{"formula": "monoclinic ZrO2", "sg": "P21/c", "case": "Ti on Zr's site next to interstitial F", "xc": "HSE06", "remark": "Ti_Zr–F_i(+1) can rearrange into a lower defect; Ti_Zr–F_i(+1) is lower with its parts further apart; the host may rearrange around Ti_Zr–F_i(+1); a lower state of Ti_Zr–F_i(+1) may be missing; Ti_Zr–F_i can rearrange into a lower defect; shallow levels aren't counted", "highest stable q [e]": 1}